{"formula": "Ba8Bi4O17", "sg": "P1", "case": "electrons", "xc": "r2SCAN + SOC", "remark": "The undoped crystal's own electrons and holes change the coefficient by 10 μV/K or more up to 10¹⁸ per cm³ at 900 K, and the second set's often at heavier doping and lower temperature too. Those values hang on the gap, and on giving electrons and holes the same relaxation time. r2SCAN usually makes a gap too narrow. HSE06 gives these bands a gap of 1.60 eV", "Seebeck coefficient at 600 K (doping 1e+18 per cm³) [μV/K]": -582, "Seebeck coefficient at 600 K (doping 1e+19 per cm³) [μV/K]": -384, "Seebeck coefficient at 600 K (doping 1e+20 per cm³) [μV/K]": -193, "Seebeck coefficient at 600 K (doping 1e+21 per cm³) [μV/K]": -28}
{"formula": "TlCu2TaS4", "sg": "Ama2", "case": "electrons", "xc": "HSE06 + SOC", "Seebeck coefficient at 600 K (doping 1e+18 per cm³) [μV/K]": -679, "Seebeck coefficient at 600 K (doping 1e+19 per cm³) [μV/K]": -481, "Seebeck coefficient at 600 K (doping 1e+20 per cm³) [μV/K]": -288, "Seebeck coefficient at 600 K (doping 1e+21 per cm³) [μV/K]": -119}